DFT results

At the r²SCAN shifted to the HSE06 gap level, orthorhombic BaCa2O7Zr2 in Imm2, orthorhombic shows a refractive index at long wavelengths of 1.95, an electronic permittivity of 3.82, a refractive index at 589 nm of 1.99, a birefringence at long wavelengths of 0.025, a birefringence at 589 nm of 0.031 and a Abbe number of 36. According to r²SCAN shifted to the HSE06 gap, monoclinic F6KRb2Y in P21/c, monoclinic has a refractive index at long wavelengths of 1.42, an electronic permittivity of 2.01, a refractive index at 589 nm of 1.42, a birefringence at long wavelengths of 0.002, a birefringence at 589 nm of 0.002 and a Abbe number of 98. At the r²SCAN+rVV10 shifted to the HSE06 gap level, rhombohedral Ba3CeCrS6 in R-3c, rhombohedral shows a refractive index at long wavelengths of 2.24, an electronic permittivity of 5.00, a refractive index at 589 nm of 2.34, a birefringence at long wavelengths of 0.130, a birefringence at 589 nm of 0.189 and an onset of direct absorption at 1 per μm of 2.42 eV. At the r²SCAN shifted to the HSE06 gap level, monoclinic F5PbY in C2/c, monoclinic shows a refractive index at long wavelengths of 1.70, an electronic permittivity of 2.89, a refractive index at 589 nm of 1.72, a birefringence at long wavelengths of 0.018, a birefringence at 589 nm of 0.018 and a Abbe number of 52.